DFT results

compound & symmetry & theory & result \\
\hline
Ga₂AlSb₃ & No. 119 & PET-OMAD-S (machine-learned potential) & minimum optical phonon frequency ω_min at the Γ point (imaginary modes negative) 54.15 cm-1; linear CTE α_avg (300 K) 6.462 ppm/K; macroscopic Grüneisen parameter at room temperature 0.690; Cp (300 K) 141.42 J/(mol K); absolute entropy at 298.15 K 222.78 J/(mol K) \\
BAlN₂ & No. 115 & PET-OMAD-S (machine-learned potential) & minimum optical phonon frequency ω_min at the Γ point (imaginary modes negative) 406.6 cm-1; linear CTE α_avg (300 K) 3.308 ppm/K; linear thermal expansion coefficient perpendicular to the c axis at room temperature 5.515 ppm/K; α_c at room temperature -1.107 ppm/K; macroscopic Grüneisen parameter at room temperature 0.956; Cp (300 K) 52.68 J/(mol K) \\